DFT results

La6RhP2S3 (C2/m) | r2SCAN+rVV10 | ε″ (interband, 0.5 eV): 41 | ε″ (interband, 0.75 eV): 25 | ε″ (interband, 1 eV): 15 | ε″ (interband, 1.25 eV): 8.0 | ε″ (interband, 1.5 eV): 3.4 | ε″ (interband, 2 eV): 4.7
tetragonal Sn3ZnPd4Sr2 (P-4m2, No. 115) | r2SCAN meta-GGA | ε″ (interband, 3 eV): 5.9 | ε″ (interband, 5 eV): 5.4
rhombohedral Ta3TiCa3N8 (R-3m, No. 166) | r2SCAN meta-GGA | ε″ (interband, 0.5 eV): 12 | ε″ (interband, 0.75 eV): 2.3 | ε″ (interband, 1 eV): 2.3 | ε″ (interband, 1.25 eV): 0.37 | ε″ (interband, 1.5 eV): 0.17 | ε″ (interband, 2 eV): 0.54
Au5ZnGa (Cmcm) | r2SCAN meta-GGA | ε″ (interband, 3 eV): 8.7 | ε″ (interband, 5 eV): 4.9